Ca2IrNi (space group R3m) was studied in r2SCAN+rVV10, where its unit cell volume (hexagonal axes) equals 317.7 Å³ and its number of atoms in the cell equals 12.
Ti2FeHg2 (space group I4/mmm) was studied in r2SCAN meta-GGA, where its unit cell volume equals 173.1 Å³ and its number of atoms in the cell equals 10.
Within HSE06 hybrid DFT, orthorhombic PbBr2 is found to have a unit cell volume (12 atoms) of 500.2 Å³ and a volume per atom of 41.68 Å³.
Within optB88-vdW, TaWSe4 (space group C2/m) is found to have a unit cell volume of 532.5 Å³, a number of atoms in the cell of 24 and a volume per atom of 22.19 Å³.
Within rVV10, AuNO2F6 (space group P2/m) is found to have a unit cell volume (Z = 1) of 131.3 Å³ and a volume per atom of 13.13 Å³.
HfTaN2 (space group C2) was studied in r2SCAN meta-GGA, where its unit cell volume equals 355.7 Å³ and its number of atoms in the cell equals 32.
Within DFT (PBE), cubic CsMnF3 is found to have a unit cell volume of 82.04 Å³ and a number of atoms in the cell of 5.
C26H26Br2N2Te3 (space group P-1) was studied in r2SCAN+D3(BJ), where its unit cell volume equals 1334 Å³ and its number of atoms in the cell equals 118.
Within r2SCAN meta-GGA, TaPt3 (space group P2_1/m) is found to have a unit cell volume (16 atoms) of 249.6 Å³.
Within DFT (PBEsol), CaAg2Se2 (space group P-3m1) is found to have a unit cell volume (5 atoms) of 111.0 Å³.
BiO(IO3) (space group Pca2_1) was studied in DFT (PBE), where its unit cell volume equals 375.1 Å³ and its number of formula units Z equals 4.
Within r2SCAN+rVV10, TlSmS2 (space group R-3m) is found to have a unit cell volume (hexagonal axes) of 323.0 Å³ and a number of atoms in the cell of 12.
Within DFT-LDA, CuBiSe2 (space group R-3m) is found to have a unit cell volume (hexagonal axes, 12 atoms) of 254.4 Å³.
Within r2SCAN meta-GGA, CeThRh2Sb2 (space group P-4m2) is found to have a unit cell volume (6 atoms) of 147.1 Å³.
BaAu2SnSe4 (space group I222) was studied in DFT (PBEsol), where its unit cell volume equals 449.8 Å³ and its number of atoms in the cell equals 16.
Within DFT (PBEsol), Bi4SSe5 (space group C2/m) is found to have a unit cell volume of 588.5 Å³ and a number of formula units Z of 2.
Hf2CSe (space group R3m) was studied in optB88-vdW, where its unit cell volume (hexagonal axes) equals 191.2 Å³ and its number of formula units Z equals 3.
IrTeSe (space group Pnma) was studied in r2SCAN+rVV10, where its unit cell volume equals 535.9 Å³ and its number of atoms in the cell equals 24.
Within DFT (PBEsol), InGaAlBP4 (space group I-4) is found to have a unit cell volume of 300.7 Å³, a number of atoms in the cell of 16 and a volume per atom of 18.79 Å³.
NO2 (space group P-1) was studied in HSE06+D3, where its unit cell volume (6 atoms) equals 81.01 Å³ and its volume per atom equals 13.50 Å³.
Ba2ZnV2O8 (space group P2_1/c) was studied in HSE06 hybrid DFT, where its unit cell volume (52 atoms) equals 798.7 Å³ and its volume per atom equals 15.36 Å³.
Within DFT (PBEsol), Rb3K2AgO2Te (space group P-4m2) is found to have a unit cell volume (Z = 1) of 285.2 Å³.
Within r2SCAN meta-GGA, ZrNbSiGe (space group Pmmm) is found to have a unit cell volume of 69.84 Å³ and a number of formula units Z of 1.
cubic BaF2 (space group Fm-3m) was studied in r2SCAN meta-GGA, where its unit cell volume equals 238.2 Å³, its number of formula units Z equals 4 and its volume per atom equals 19.85 Å³.
NbMoF6 (space group Fm-3m) was studied in r2SCAN+U, where its unit cell volume (Z = 4) equals 564.8 Å³.
C8H7NO2 (space group P2_1) was studied in r2SCAN+D3(BJ), where its unit cell volume (Z = 2) equals 339.5 Å³.
Within r2SCAN meta-GGA, ZrPdSi (space group Pnma) is found to have a unit cell volume of 196.9 Å³ and a number of formula units Z of 4.
HfTi3P2 (space group I4mm) was studied in optB88-vdW, where its unit cell volume equals 186.3 Å³ and its number of formula units Z equals 2.
Al3P2As (space group P3m1) was studied in DFT (PBEsol), where its unit cell volume equals 127.3 Å³, its number of formula units Z equals 1 and its volume per atom equals 21.22 Å³.
Within MACE-MPA-0+D3(BJ) (machine-learned potential), Sb4TeSe3Cl4 (space group P3m1) is found to have a unit cell volume of 363.1 Å³ and a number of formula units Z of 1.
Ca6SiGeO2 (space group Imm2) was studied in DFT (PBE), where its unit cell volume (20 atoms) equals 425.0 Å³ and its volume per atom equals 21.25 Å³.
Ti2AlN3 (space group C2/m) was studied in PET-OMat-S (machine-learned potential), where its unit cell volume (Z = 4) equals 223.5 Å³.